Simulation summary

Q: What does HSE06 with spin–orbit coupling give for electron carriers in trigonal ordered Mg0.5Cd0.5Te (P3m1, trigonal)?
A: The thermoelectric power at 900 K and a carrier density of 1e+18 cm⁻³ is -639 μV/K, the thermoelectric power at 900 K and a carrier density of 1e+19 cm⁻³ is -441 μV/K, the thermoelectric power at 900 K and a carrier density of 1e+20 cm⁻³ is -247 μV/K and the thermoelectric power at 900 K and a carrier density of 1e+21 cm⁻³ is -83 μV/K.

Q: What does r²SCAN give for orthorhombic Ni3Tm2B6 (Cmmm, orthorhombic)?
A: The resistivity–mean free path product along the worst axis is 24.0 ×10⁻¹⁶ Ω m² and the current spin polarization is 7 %.

Q: What does r²SCAN give for tetragonal SnZn4Au5 (P4/mmm, tetragonal)?
A: The mass per unit volume is 13.5 g/cm³.

Q: What does GGA-PBEsol give for monoclinic AuAgBa2O4 (C2/m, monoclinic)?
A: The S-wave velocity of the polycrystalline material is 1.703 km/s and the Debye characteristic temperature from elastic data is 220.8 K.